PET-OMat-S (machine-learned potential) run on tetragonal Pb2FeHgO4 [P4/mmm] finished: unit cell volume = 149.0 Å³, number of atoms in the cell = 8
rMS-RPBEl run on orthorhombic Rb2Ag2TiSe4 [C222] finished: unit cell volume = 562.2 Å³, number of formula units Z = 2